Calculated properties

CuInS2(101) (I-42d)/CuGaSe2(101) (I-42d) stack, fit 2 / r2SCAN+rVV10 / work of separation: 1.39 J/m² / shortest distance across: 2.26 Å / interface dipole: 0.22 eV
O23Pb8Ti8 (Pm) / r2SCAN+U / shear modulus: 37 GPa / Young's modulus: 93 GPa
AgMo(PO4)F2 (P212121) / r2SCAN+U / formation energy: -2.14 eV per atom
ZrCuSiAs-type LaMnAsO (P4/nmm), (102) surface, ending in MnO over As / DFT-r2SCAN / outer atoms move out from slab middle (O): -0.10 Å / outer atoms move out from slab middle (Mn): -0.18 Å